First-principles data

Formula; Symmetry; System; Functional; Remark; Result
UAg2Tl2Se4; C2/m; (010) surface, 4.2 Å film; HSE06; -; largest spin moment on one atom 1.853 μB
orthorhombic potassium bismuth copper sulfide KBi2CuS4; Cmc21, no. 36; missing Cu atom, in the growth that favours it most; r²SCAN with HSE06 band edges; further charges may be stable; "formation energy with Fermi level at valence band top (charge +1) 1.07 eV; formation energy with Fermi level at valence band top (charge 0) 0.92 eV; formation energy with Fermi level at valence band top (charge -1) 1.09 eV"
rhombohedral intermetallic NbVRu3Pb2; R3m, no. 160; -; PET-OMAD-S (machine-learned potential); -; "elastic constant C44 66.37 GPa; Poisson's ratio (Hill average) 0.356; longitudinal speed of sound in a polycrystal 4.696 km/s; transverse speed of sound in a polycrystal 2.223 km/s; elastic Debye temperature 288.1 K"
monoclinic AgSbBr4; C2/c, no. 15; -; r²SCAN+rVV10; -; "nearest neighbours (Sb–Br) 2.60 Å; nearest neighbours (Ag–Br) 2.79 Å"
Si2C; I-4m2; -; WC; -; density of states within about 0.2 eV of the Fermi level 0.174 states/eV per atom
tetragonal Cs3SiF7; P4/mbm, no. 127; electrons as charge carriers; HSE06 with spin–orbit coupling; -; "Seebeck coefficient at 900 K (doping 1e+18 per cm³) -532 μV/K; Seebeck coefficient at 900 K (doping 1e+19 per cm³) -335 μV/K; Seebeck coefficient at 900 K (doping 1e+20 per cm³) -154 μV/K"
trigonal ordered Mg0.2Zn0.8Se; P3m1, no. 156; -; r²SCAN+rVV10; -; "shear modulus 25 GPa; Young's modulus 67 GPa"
monoclinic C4H14Cl2NO8Sm; P21, no. 4; -; r²SCAN+rVV10 shifted to the HSE06 gap; -; "refractive index at long wavelengths 1.60; electronic permittivity 2.57; refractive index at 589 nm 1.62; birefringence at long wavelengths 0.047; birefringence at 589 nm 0.050; Abbe number 56"